Computed values

cubic uranium monobismuthide (UBi) (Pm3̄m) by GGA-PBE -> ρ 13.18 g cm⁻³, energy above the convex hull of competing phases 98 meV per atom, crystal binding energy relative to isolated atoms 4.30 eV per atom, N(E_F) 1.52 per eV per atom; vs experiment: UBi (tetragonal): density = 13.6 g/cm³